| Crystal | Space group | Theory | Result |
|---|---|---|---|
| VTi$_4$Th$_2$Ca$_2$RbO$_{16}$ | C2/c | r2SCAN meta-GGA | cell volume V 1329 Å³; number of atoms in the cell 104; volume per atom 12.78 Å³ |
| AuAg$_7$F$_{12}$ | Immm | r2SCAN meta-GGA | conventional cell volume (40 atoms) 617.2 Å³; volume per atom 15.43 Å³ |
| NiGd$_6$Te$_2$ | P$\bar{6}$2m | DFT (PBEsol) | unit-cell volume (Z = 1) 234.1 Å³; volume per atom 26.01 Å³ |
| PtSe$_2$ | Cmcm | r2SCAN meta-GGA | unit cell volume (12 atoms) 243.0 Å³ |
| In$_4$GaAs$_2$Bi$_3$ | R3m | DFT (PBEsol) | volume of the conventional unit cell (hexagonal axes, 30 atoms) 979.1 Å³; volume per atom 32.64 Å³ |
| GaInMg$_2$La | I4mm | r2SCAN meta-GGA | cell volume (Z = 2) 247.3 Å³; volume per atom 24.73 Å³ |
| NiAgO$_2$ | C2/m | r2SCAN meta-GGA | conventional cell volume (Z = 6) 271.7 Å³ |
| MnGe$_3$SSe$_3$ | R3m | DFT (PBE) | unit cell volume (hexagonal axes) 513.3 Å³; number of atoms in the cell 24; volume per atom 21.39 Å³ |